Simulation summary

At the DFT (r2SCAN) level, Hf2RuRh (Fm-3m) shows a conventional cell volume of 272.5 Å³ and a number of formula units Z of 4. At the DFT (r2SCAN) level, lead niobium tin oxide (Pb2NbSnO6) (#87) shows a conventional cell volume of 272.7 Å³, a number of formula units Z of 2 and a volume per atom of 13.64 Å³. At the DFT (r2SCAN) level, TaNbW6 (Cmmm) shows a unit cell volume of 261.1 Å³ and a number of formula units Z of 2. At the DFT (r2SCAN) level, titanium nitride (TiN) shows a unit cell volume of 76.23 Å³, a number of formula units Z of 4 and a volume per atom of 9.529 Å³. At the DFT (PBE) level, rock-salt LiBr (#225) shows a unit cell volume of 167.1 Å³ and a number of atoms in the cell of 8. At the DFT (r2SCAN) level, indium selenide (In3Se2) (#12) shows a cell volume of 270.3 Å³, a number of formula units Z of 2 and a volume per atom of 27.03 Å³. At the r2SCAN+U+rVV10 level, rubidium manganese chloride (RbMnCl4) (#148) shows a unit cell volume (hexagonal axes, Z = 9) of 1457 Å³. At the MACE-MPA-0 (machine-learned potential) level, lutetium zirconium titanium oxide (Lu4ZrTi3O14) (#166) shows a unit cell volume (hexagonal axes) of 784.2 Å³, a number of formula units Z of 3 and a volume per atom of 11.88 Å³.